{"formula": "Cr2ZnN (chromium zinc nitride)", "sg": "R3m", "xc": "r2SCAN meta-GGA", "average QTAIM atomic volume of Cr [Å3]": 10.7, "average QTAIM atomic volume of Zn [Å3]": 15.4, "average QTAIM atomic volume of N [Å3]": 9.3}
{"formula": "Ba3H5Br", "sg": "Cmcm", "xc": "r2SCAN meta-GGA", "average QTAIM atomic volume of Ba [Å3]": 27.5, "average QTAIM atomic volume of H [Å3]": 13.2, "average QTAIM atomic volume of Br [Å3]": 41.0}
{"formula": "3R-TaSe2", "xc": "r2SCAN+rVV10", "average QTAIM atomic volume of Ta [Å3]": 13.9, "average QTAIM atomic volume of Se [Å3]": 26.5}
{"formula": "intermetallic Co3In4", "sg": "R-3m", "xc": "r2SCAN meta-GGA", "average QTAIM atomic volume of Co [Å3]": 14.4, "average QTAIM atomic volume of In [Å3]": 19.1}
{"formula": "TiW2Se2S4", "sg": "P3m1", "xc": "r2SCAN+rVV10", "average QTAIM atomic volume of Ti [Å3]": 9.3, "average QTAIM atomic volume of W [Å3]": 13.2, "average QTAIM atomic volume of Se [Å3]": 26.8, "average QTAIM atomic volume of S [Å3]": 22.3}
{"formula": "intermetallic BaRhIrCu", "sg": "R3m", "xc": "r2SCAN meta-GGA", "average QTAIM atomic volume of Ba [Å3]": 28.2, "average QTAIM atomic volume of Rh [Å3]": 20.6, "average QTAIM atomic volume of Ir [Å3]": 26.2, "average QTAIM atomic volume of Cu [Å3]": 15.7}
{"formula": "Cs2NiU3O12 (cesium nickel uranium oxide)", "sg": "R-3m", "xc": "r2SCAN+U", "average QTAIM atomic volume of Cs [Å3]": 38.0, "average QTAIM atomic volume of Ni [Å3]": 6.6, "average QTAIM atomic volume of U [Å3]": 14.2, "average QTAIM atomic volume of O [Å3]": 15.2}
{"formula": "BaRhPtGe2 (barium rhodium platinum germanide)", "sg": "I-4m2", "xc": "r2SCAN meta-GGA", "average QTAIM atomic volume of Ba [Å3]": 26.9, "average QTAIM atomic volume of Rh [Å3]": 19.2, "average QTAIM atomic volume of Pt [Å3]": 22.5, "average QTAIM atomic volume of Ge [Å3]": 20.7}
{"formula": "Sc2CoP (scandium cobalt phosphide)", "sg": "Amm2", "xc": "r2SCAN meta-GGA", "average QTAIM atomic volume of Sc [Å3]": 11.3, "average QTAIM atomic volume of Co [Å3]": 21.2, "average QTAIM atomic volume of P [Å3]": 23.1}
{"formula": "intermetallic SrCa2Sn", "sg": "Cmcm", "xc": "r2SCAN meta-GGA", "average QTAIM atomic volume of Sr [Å3]": 28.3, "average QTAIM atomic volume of Ca [Å3]": 23.1, "average QTAIM atomic volume of Sn [Å3]": 66.8}
{"formula": "Na3LuI6 (sodium lutetium iodide)", "sg": "C2", "xc": "r2SCAN+rVV10", "average QTAIM atomic volume of Na [Å3]": 10.0, "average QTAIM atomic volume of Lu [Å3]": 15.3, "average QTAIM atomic volume of I [Å3]": 53.2}
{"formula": "K3ScSi2O7", "sg": "P63/mmc", "xc": "r2SCAN meta-GGA", "average QTAIM atomic volume of K [Å3]": 18.6, "average QTAIM atomic volume of Sc [Å3]": 8.4, "average QTAIM atomic volume of Si [Å3]": 2.8, "average QTAIM atomic volume of O [Å3]": 16.1}
{"formula": "La2MgNi4Si3", "sg": "P-4m2", "xc": "r2SCAN meta-GGA", "average QTAIM atomic volume of La [Å3]": 20.5, "average QTAIM atomic volume of Mg [Å3]": 6.0, "average QTAIM atomic volume of Ni [Å3]": 16.6, "average QTAIM atomic volume of Si [Å3]": 17.8}
{"formula": "C32H32N2", "sg": "P-1", "xc": "r2SCAN+rVV10", "average QTAIM atomic volume of C [Å3]": 10.0, "average QTAIM atomic volume of H [Å3]": 6.6, "average QTAIM atomic volume of N [Å3]": 10.7}
{"formula": "Ni2ZrSi (nickel zirconium silicide)", "sg": "P63/mmc", "xc": "r2SCAN meta-GGA", "average QTAIM atomic volume of Ni [Å3]": 13.7, "average QTAIM atomic volume of Zr [Å3]": 12.9, "average QTAIM atomic volume of Si [Å3]": 14.5}
{"formula": "intermetallic HfAuAl", "sg": "P-62m", "xc": "r2SCAN meta-GGA", "average QTAIM atomic volume of Hf [Å3]": 14.4, "average QTAIM atomic volume of Au [Å3]": 31.3, "average QTAIM atomic volume of Al [Å3]": 8.7}